First-principles data

With r²SCAN+rVV10, we obtain for monoclinic Cl6 Li1 Pa1 (space group C2/m) a valence-band effective DOS at 300 K of 2.7e+20 cm⁻³ and a splitting of the top two valence bands of 0.07 eV.
With r²SCAN, we obtain for monoclinic Cr2 K3 Mn1 S6 (space group C2/m) a valence-band effective DOS at 300 K of 1.6e+20 cm⁻³, a separation of the two highest valence bands in the VBM spin channel of 0.68 eV and an energy distance to the opposite-spin VBM of 0.87 eV.
With r²SCAN+U, we obtain for cubic Br6 Li1 Rb2 U1 (space group Fm-3m) a valence-band effective DOS at 300 K of 1.5e+21 cm⁻³, a separation of the two highest valence bands in the VBM spin channel of 0.00 eV and an energy distance to the opposite-spin VBM of 2.39 eV.
With r²SCAN+U+rVV10, we obtain for trigonal Cl8 Mn2 Pb1 Tl1 (space group P-3) a valence-band effective DOS at 300 K of 4.1e+20 cm⁻³, a separation of the two highest valence bands in the VBM spin channel of 0.00 eV and an energy distance to the opposite-spin VBM of 0.15 eV.
With r²SCAN+U, we obtain for tetragonal Mo1 O4 Zr1 (space group I4_1/amd) a valence-band effective DOS at 300 K of 1.5e+20 cm⁻³, a separation of the two highest valence bands in the VBM spin channel of 0.02 eV and an energy distance to the opposite-spin VBM of 0.56 eV.
With r²SCAN+U, we obtain for rhombohedral Co1 F6 Mo1 (space group R-3) a valence-band effective DOS at 300 K of 2.6e+20 cm⁻³, a separation of the two highest valence bands in the VBM spin channel of 0.00 eV and an energy distance to the opposite-spin VBM of 1.61 eV.
Calculations on tetragonal Gd1 O4 Pu1 (space group I4_1/amd) with r²SCAN yield a valence-band effective DOS at 300 K of 1.8e+19 cm⁻³, a separation of the two highest valence bands in the VBM spin channel of 0.17 eV and an energy distance to the opposite-spin VBM of 0.74 eV.
Calculations on trigonal Fe1 O6 Rb1 Te1 (space group P312) with r²SCAN+U yield a valence-band effective DOS at 300 K of 1.5e+21 cm⁻³, a separation of the two highest valence bands in the VBM spin channel of 0.03 eV and an energy distance to the opposite-spin VBM of 0.07 eV.
With r²SCAN, we obtain for RbPuS4 (space group P4/nbm) a valence-band effective DOS at 300 K of 5.3e+20 cm⁻³, a separation of the two highest valence bands in the VBM spin channel of 0.00 eV and an energy distance to the opposite-spin VBM of 0.69 eV.
With r²SCAN+rVV10, we obtain for (NH4)2Cu3(PO3F)4 (space group P21/c) a valence-band effective DOS at 300 K of 1.1e+21 cm⁻³ and a separation of the two highest valence bands in the VBM spin channel of 0.00 eV.
With r²SCAN+U, we obtain for triclinic Cr3 O24 P6 W1 (space group P1) a valence-band effective DOS at 300 K of 5.1e+20 cm⁻³, a separation of the two highest valence bands in the VBM spin channel of 0.01 eV and an energy distance to the opposite-spin VBM of 0.48 eV.
With r²SCAN+U, we obtain for triclinic Ca1 F6 V1 (space group P-1) a valence-band effective DOS at 300 K of 1.3e+21 cm⁻³, a separation of the two highest valence bands in the VBM spin channel of 2.67 eV and an energy distance to the opposite-spin VBM of 2.72 eV.
Calculations on rhombohedral Cl6 Hg1 In2 Np1 (space group R3) with r²SCAN+rVV10 yield a valence-band effective DOS at 300 K of 1.1e+20 cm⁻³, a separation of the two highest valence bands in the VBM spin channel of 0.42 eV and an energy distance to the opposite-spin VBM of 0.09 eV.
Calculations on cubic Cr1 F7 Li4 (space group F-43m) with r²SCAN+U yield a valence-band effective DOS at 300 K of 3e+21 cm⁻³, a separation of the two highest valence bands in the VBM spin channel of 0.00 eV and an energy distance to the opposite-spin VBM of 2.03 eV.
Calculations on rhombohedral Co1 Mg1 Mn3 O8 (space group R-3m) with r²SCAN+U yield a valence-band effective DOS at 300 K of 2.1e+20 cm⁻³, a separation of the two highest valence bands in the VBM spin channel of 0.07 eV and an energy distance to the opposite-spin VBM of 0.18 eV.
With r²SCAN, we obtain for rhombohedral Cr8 Cu1 Fe2 Ni1 S16 (space group R3m) a valence-band effective DOS at 300 K of 4.8e+20 cm⁻³, a separation of the two highest valence bands in the VBM spin channel of 0.01 eV and an energy distance to the opposite-spin VBM of 0.12 eV.
With r²SCAN+U, we obtain for monoclinic Li3 Mn1 O6 Ta1 (space group C2) a valence-band effective DOS at 300 K of 1.5e+20 cm⁻³, a separation of the two highest valence bands in the VBM spin channel of 0.15 eV and an energy distance to the opposite-spin VBM of 0.31 eV.
With r²SCAN+U, we obtain for monoclinic Cr1 F4 Sr1 (space group C2/c) a valence-band effective DOS at 300 K of 6.7e+20 cm⁻³ and a separation of the two highest valence bands in the VBM spin channel of 0.00 eV.
Calculations on rhombohedral Cs3 Na1 Se8 U3 (space group R-3m) with r²SCAN+rVV10 yield a valence-band effective DOS at 300 K of 3.8e+20 cm⁻³, a separation of the two highest valence bands in the VBM spin channel of 0.00 eV and an energy distance to the opposite-spin VBM of 1.02 eV.
With r²SCAN, we obtain for triclinic Cs1 F8 H2 Tc1 (space group P-1) a valence-band effective DOS at 300 K of 2e+21 cm⁻³, a separation of the two highest valence bands in the VBM spin channel of 0.04 eV and an energy distance to the opposite-spin VBM of 2.45 eV.
Calculations on RbLiUCl6 (space group P-31c) with r²SCAN+U yield a valence-band effective DOS at 300 K of 1.6e+21 cm⁻³, a separation of the two highest valence bands in the VBM spin channel of 0.00 eV and an energy distance to the opposite-spin VBM of 1.53 eV.
With r²SCAN+U, we obtain for CuFeCrO4 (space group P4122) a valence-band effective DOS at 300 K of 1.3e+20 cm⁻³, a separation of the two highest valence bands in the VBM spin channel of 0.00 eV and an energy distance to the opposite-spin VBM of 0.62 eV.
With r²SCAN, we obtain for GdC6N9 (space group Cmcm) a valence-band effective DOS at 300 K of 3.9e+20 cm⁻³, a separation of the two highest valence bands in the VBM spin channel of 0.00 eV and an energy distance to the opposite-spin VBM of 0.01 eV.
With r²SCAN+rVV10, we obtain for triclinic Br3 Gd2 N1 (space group P-1) a valence-band effective DOS at 300 K of 2.3e+20 cm⁻³, a separation of the two highest valence bands in the VBM spin channel of 0.17 eV and an energy distance to the opposite-spin VBM of 0.07 eV.